* Ir2Co5 [R-3m]: DFT-PBEsol cell volume (hexagonal axes, 21 atoms) 247.3 Å³